Task: estimate the HSE06 hybrid DFT result for wurtz-stannite Cu2ZnSiS4 (uniaxial [001] strain of +1.5%).
Answer: theoretical band gap 2.68 eV
Experiment gives unstrained Cu2ZnSiS4 (orthorhombic wurtz-stannite, Pmn21) an optical gap of 3.25 eV (optical band edge).

Task: estimate the G0W0 with spin-orbit coupling result for OsSbSe (P21, no. 4).
Answer: theoretical band gap 1.25 eV

Q: What does HSE06 hybrid DFT give for In2SnS4 (Pnma)?
A: The theoretical band gap is 1.34 eV.

Q: What does r2SCAN+SOC give for hafnium tantalum nitride (HfTa2N) (P4/nmm, no. 129)?
A: The theoretical band gap is 0.00 eV.

Task: estimate the HSE06 hybrid DFT result for copper magnesium aluminum selenide (CuMg2AlSe4) (I-4, no. 82).
Answer: theoretical band gap 2.68 eV

Task: estimate the r2SCAN meta-GGA result for TiCuGa (P-6m2).
Answer: theoretical band gap 0.00 eV

Q: What does evGW0@r2SCAN give for scandium indium gallium nitride (ScInGa2N4) (I-4, no. 82)?
A: The theoretical band gap is 3.04 eV.

Q: What does DFT (PBEsol) give for calcium copper beryllium silicide (CaCu2Be2Si) (Cmmm, no. 65)?
A: The theoretical band gap is 0.00 eV.